DFT results

HfZr2TiO8 [P-42m]; SevenNet-l3i5 (machine-learned potential); volume of the unit cell 133.9 Å³; number of formula units Z 1